First-principles data

- trigonal Zn<sub>5</sub>HgS<sub>4</sub>Se<sub>2</sub> in P3m1: PBEsol conventional cell volume 255.4 Å³, number of atoms in the cell 12
- tetragonal AuGaTe<sub>2</sub> in I-42d: r2SCAN conventional cell volume (Z = 4) 480.5 Å³
- CdMg3Zn2O6 in Cm: PBEsol unit cell volume 300.9 Å³, number of atoms in the cell 24
- hexagonal Ca<sub>9</sub>Te<sub>2</sub>SeC<sub>9</sub> in P-62m: rSCAN unit cell volume (21 atoms) 419.7 Å³
- trigonal BaGaO(BO<sub>3</sub>) in P3: PBEsol unit cell volume (7 atoms) 96.95 Å³, volume per atom 13.85 Å³
- cubic Mn<sub>2</sub>Pd<sub>6</sub>B in Fm-3m: r2SCAN unit cell volume (Z = 4) 515.9 Å³, volume per atom 14.33 Å³
- monoclinic SrPb<sub>2</sub>PtO<sub>6</sub> in P2<sub>1</sub>/c: r2SCAN volume of the unit cell 291.0 Å³, number of formula units Z 2, volume per atom 14.55 Å³
- rhombohedral HfWMoC<sub>2</sub> in R3m: PET-OMat-S (machine-learned potential) volume of the unit cell (hexagonal axes) 190.8 Å³, number of formula units Z 3
- monoclinic KScIr<sub>2</sub>O<sub>6</sub> in C2/m: r2SCAN cell volume (Z = 2) 304.6 Å³, volume per atom 15.23 Å³
- tetragonal TaPtGe in P4/nmm: LAK unit cell volume (Z = 2) 106.4 Å³
- hexagonal YScCTe in P6<sub>3</sub>mc: PET-OMAD-S (machine-learned potential) conventional cell volume 156.8 Å³, number of formula units Z 2, volume per atom 19.60 Å³
- tetragonal CuHgBeInTe<sub>4</sub> in I-4: HSE06 volume of the unit cell 467.4 Å³, number of formula units Z 2, volume per atom 29.21 Å³